Within r²SCAN, BaCa2Au4 (Immm) is found to have an energy above the ground-state hull of 2 meV atom⁻¹, an atomisation energy per atom of 3.68 eV atom⁻¹, an electronic density of states at the Fermi level N(E_F) of 0.38 per eV per atom, a bare Sommerfeld coefficient of 6.30 mJ/(mol K²), a density ρ of 8.96 g/cc and an energy of formation including the spin-orbit interaction of -0.827 eV atom⁻¹.
Nb3Ru (Cmcm) was studied in r²SCAN, where its energy above the ground-state hull equals 14 meV atom⁻¹, its atomisation energy per atom equals 6.63 eV atom⁻¹, its electronic density of states at the Fermi level N(E_F) equals 0.59 per eV per atom, its bare Sommerfeld coefficient equals 5.60 mJ/(mol K²) and its density ρ equals 9.42 g/cc.
Sc6AlBi2 (P-62m) was studied in r²SCAN, where its energy above the ground-state hull equals 16 meV atom⁻¹, its atomisation energy per atom equals 4.14 eV atom⁻¹, its electronic density of states at the Fermi level N(E_F) equals 0.69 per eV per atom, its bare Sommerfeld coefficient equals 14.67 mJ/(mol K²), its density ρ equals 5.45 g/cc and its energy of formation including the spin-orbit interaction equals -0.529 eV atom⁻¹.
Within r²SCAN, ordered ZrIn0.8Al0.2 (P4/mmm) is found to have an energy above the ground-state hull of 11 meV atom⁻¹, an atomisation energy per atom of 4.61 eV atom⁻¹, an electronic density of states at the Fermi level N(E_F) of 0.58 per eV per atom, a bare Sommerfeld coefficient of 2.72 mJ/(mol K²) and a density ρ of 7.31 g/cc.